{"compound": "CaNiO3", "space_group": "P63mc, no. 186", "method": "r2SCAN and r2SCAN+U", "largest electronic linear electro-optic coefficient r^el [pm/V]": 0.87}